Simulation summary

According to DFT (PBEsol), orthorhombic Mg5SSe4 in Immm has a lowest optical phonon at the zone centre (negative if imaginary) of 88.72 cm⁻¹, a mean electronic relative permittivity of 6.449, a mean lattice thermal conductivity at 300 K of 6.244 W/(m K), a mean lattice thermal conductivity at 300 K with a single isotope of each element of 6.348 W/(m K) and a long-wavelength refractive index (mean over directions) of 2.540.
At the r²SCAN+D3(BJ) level, Zn3InAlS6 in R3m (on the lattice of Zn3GaAlS6) shows a lowest optical phonon at the zone centre (negative if imaginary) of 34.64 cm⁻¹.
According to SevenNet-l3i5 (machine-learned potential), orthorhombic iron pernitride (FeN2) in Pnnm (keeping the RuN2 lattice) has a lowest optical phonon at the zone centre (negative if imaginary) of -52.36 cm⁻¹.
At the HSE12s level, trigonal PtPd2 in P-3m1 shows a lowest optical phonon at the zone centre (negative if imaginary) of 67.16 cm⁻¹.
According to r2SCAN meta-GGA, rhombohedral CdHg2Zn2S5 in R3m has a lowest optical phonon at the zone centre (negative if imaginary) of 20.18 cm⁻¹.
At the r2SCAN meta-GGA level, PbSn3Se4 in Cmmm shows a lowest optical phonon at the zone centre (negative if imaginary) of -61.45 cm⁻¹.
At the SOGGA level, tetragonal CaSn2Bi in P4/mmm shows a lowest optical phonon at the zone centre (negative if imaginary) of 67.33 cm⁻¹.
According to HSE06 hybrid DFT, hexagonal TiRu2 in P-6m2 has a lowest optical phonon at the zone centre (negative if imaginary) of -66.97 cm⁻¹.